Calculated properties

As3Ga7O18 (P2/m) / r²SCAN+rVV10 / incompressibility 183 GPa